Simulation summary

argyrodite Li6PO5Br by r2SCAN meta-GGA -> conventional cell volume (Z = 4) 563.1 Å³, volume per atom 10.83 Å³
TaYON2 (Pnma) by r2SCAN meta-GGA -> conventional cell volume (Z = 4) 245.0 Å³
CsSbTeO6 (Imma) by r2SCAN meta-GGA -> unit cell volume 536.0 Å³, number of atoms in the cell 36, volume per atom 14.89 Å³
HfGeTi2O8 (P2) by DFT (PBEsol) -> conventional cell volume 141.4 Å³, number of formula units Z 1
Ag12Sn2BiSb (silver tin bismuth antimonide) (I4/mmm) by MACE-MPA-0 (machine-learned potential) -> conventional cell volume (32 atoms) 645.8 Å³
BaAu2InSn (I-4m2) by PET-MAD-S 1.6 (machine-learned potential) -> volume of the unit cell (10 atoms) 263.4 Å³
Pd6Sr2AsTe (Pmmn) by r2SCAN meta-GGA -> volume of the unit cell 430.4 Å³, number of atoms in the cell 20
vanadyl arsenate (VO(AsO4)) (C2/m) by r²SCAN+rVV10 -> unit-cell volume (Z = 4) 373.8 Å³
In3TlI2Br2 (P2_1/m) by r²SCAN+rVV10 -> cell volume 545.6 Å³, number of formula units Z 2, volume per atom 34.10 Å³
intermetallic Li7Au2 (P-31m) by BEEF-vdW -> unit cell volume 154.6 Å³, number of formula units Z 1
scandium aluminate (ScAlO3) (P2_1/m) by DFT-LDA -> conventional cell volume (Z = 2) 114.7 Å³
Mg3Y3ZnSi2 (magnesium yttrium zinc silicide) (P-62m) by DFT (PBEsol) -> unit cell volume 188.7 Å³, number of atoms in the cell 9
Ca3Li3SbPAs (P-6) by MACE-MPA-0 (machine-learned potential) -> unit-cell volume (9 atoms) 196.9 Å³
intermetallic Zr2Ni (I4/mcm) by PET-MAD-S 1.6 (machine-learned potential) -> unit-cell volume (12 atoms) 222.5 Å³, volume per atom 18.54 Å³
intermetallic AgNi4Sn (F-43m) by r2SCAN meta-GGA -> unit-cell volume (24 atoms) 314.5 Å³
LiPtCrO4 (lithium platinum chromium oxide) (Imma) by r2SCAN meta-GGA -> unit cell volume (Z = 4) 300.7 Å³
Zr36Cd18N19 (zirconium cadmium nitride) (Amm2) by r2SCAN meta-GGA -> unit cell volume 2457 Å³, number of formula units Z 2
bismuth sulfide (Bi2S3) (C2/m) by r²SCAN+D4 -> cell volume V 263.8 Å³, number of atoms in the cell 10
rock-salt lanthanum phosphide (Fm-3m) by vdW-DF3-opt2 -> conventional cell volume 217.4 Å³, number of formula units Z 4
intermetallic Ca2Au (Cmce) by r²SCAN+SOC -> unit-cell volume (12 atoms) 408.2 Å³
La2Mn2Co15 (R-3m) by r2SCAN meta-GGA -> volume of the conventional unit cell (hexagonal axes, 57 atoms) 766.1 Å³
Pb7SnS8 (lead tin sulfide) (Fm-3m) by BEEF-vdW -> unit cell volume (64 atoms) 1762 Å³
CaLaY2S4 (calcium lanthanum yttrium sulfide) (P2/m) by r2SCAN meta-GGA -> volume of the conventional unit cell (8 atoms) 181.0 Å³
MoLiO3F (P2_1/m) by HSE06 hybrid DFT -> volume of the unit cell (12 atoms) 141.4 Å³